Computed values

Formula, Symmetry, Method, Result
SrNa5Cl7, Cmcm, DFT-r2SCAN, ΔE(VB1–VB2) 0.00 eV
Pd8Rh9Mn4Mg12Sr2, P-3m1, r2SCAN+rVV10, layer exfoliation energy 33.9 meV/Å²; exfoliation energy excluding the vdW contribution 24.7 meV/Å²